With r2SCAN, we obtain for NaCu3MnSe4 (space group P-43m) a volume per atom of 22.1 A^3/atom.
With r2SCAN, we obtain for Pd3Pt2Ag3 (space group Immm) a NN Pd–Ag separation of 2.79 Å and a d_NN(Pt–Pt) of 2.79 Å.
With r2SCAN+U, we obtain for RaMn2F6 (space group P-31m) an in-plane electron effective mass m*_ab of 0.49 m_e and an effective mass of electrons along the crystallographic c axis of 0.51 m_e.
Calculations on hole transport in CaCd2P2 (space group P-3m1) with r2SCAN + SOC yield a Seebeck coefficient α for a doping density of 1e+18/cm³ at 900 K of 665 μV/K, a Seebeck coefficient α for a doping density of 1e+19/cm³ at 900 K of 468 μV/K, a Seebeck coefficient α for a doping density of 1e+20/cm³ at 900 K of 273 μV/K and a Seebeck coefficient α for a doping density of 1e+21/cm³ at 900 K of 104 μV/K.
Calculations on conduction electrons in cubic diamond (carbon) with HSE06 + SOC yield a Seebeck coefficient α for a doping density of 1e+18/cm³ at 300 K of -553 μV/K, a Seebeck coefficient α for a doping density of 1e+19/cm³ at 300 K of -356 μV/K, a Seebeck coefficient α for a doping density of 1e+20/cm³ at 300 K of -170 μV/K and a Seebeck coefficient α for a doping density of 1e+21/cm³ at 300 K of -47 μV/K.
Calculations on the (10-10) facet of Co2Al5 (space group P6_3/mmc) (terminated by a half-occupied layer of Al over Al) with r2SCAN yield a workfunction of 4.37 eV.
In experiments on GaSe (ε, P-6m2), the smallest direct gap is 2.13 eV (single crystal, 4.2 K, magneto-optical absorption). Calculations on gallium selenide (space group Pnnm) with r2SCAN yield a calculated minimum direct band gap of 1.920 eV.
Calculations on uranium borocarbide (space group Cmcm) with r2SCAN yield an elastic shear modulus of 142 GPa and an E of 340 GPa.
With r2SCAN+rVV10 with HSE06 band edges, we obtain for the point defect S_Te in Sb2Te2S (space group R-3m) (defect formation energy minimized over growth conditions) a charge-state 0 formation energy (E_F at the VB maximum) of 0.27 eV.
With HSE06, we obtain for the (001) surface of AgGaGeSe4 (space group I-4) (ending in half a plane of Ge over 2 Se, from the bulk band edges) an E_vac − E_VBM of 6.19 eV.
With r2SCAN with HSE06 band edges, we obtain for Al on Si's site in Ba2MgSi2O7 (space group P-421m) (remark: further charges may be stable) a FWHM at 300 K of the luminescence from electron capture by a centre of charge 0 of 0.71 eV.
Calculations on Au4InGe (space group C2/m) with r2SCAN yield a DOS at the Fermi level (SOC included) of 0.29 per eV per atom.